Computed values

r2SCAN+U predicts that CeUBr2Cl4 [Pm, #6] has a conventional cell volume (8 atoms) of 223.0 Å³ and a volume per atom of 27.87 Å³.

LDA gives LaCaSe$_{2}$ [P4/mmm] a unit cell volume (4 atoms) of 103.1 Å³.

LDA predicts that Sn2Te2Se [R-3m] has a cell volume V (hexagonal axes) of 424.9 Å³, a number of formula units Z of 3 and a volume per atom of 28.33 Å³.

r2SCAN+rVV10 predicts that Cr$_{3}$TeSe$_{2}$ [P6$_{3}$/mmc] has a unit cell volume of 243.6 Å³, a number of atoms in the cell of 12 and a volume per atom of 20.30 Å³.

r2SCAN gives RuLiGe [Cmcm] a conventional cell volume of 159.1 Å³ and a number of formula units Z of 4.

PBEsol predicts that Zn$_{4}$RhSc$_{5}$ [P4/mmm] has a unit cell volume of 176.3 Å³ and a number of formula units Z of 1.

r2SCAN+rVV10 predicts that dihafnium sulfide [P6$_{3}$/mmc] has a cell volume (Z = 2) of 115.1 Å³.

PBE predicts that K5Te3 [I4/mcm] has a cell volume V (Z = 4) of 1346 Å³.

BLYP gives AlB2-type titanium diboride [P6/mmm] a unit-cell volume (3 atoms) of 26.42 Å³.

Stillinger-Weber (force field) predicts that ordered Cd$_{0.5}$Zn$_{0.5}$S [P3m1] has a unit cell volume (4 atoms) of 88.64 Å³ and a volume per atom of 22.16 Å³.

HSE06+D3 gives GaHgBr$_{4}$ [P$\bar{1}$] a cell volume of 406.2 Å³ and a number of atoms in the cell of 12.

r2SCAN gives ScY$_{3}$ [Cmcm] a unit cell volume of 503.5 Å³ and a number of formula units Z of 4.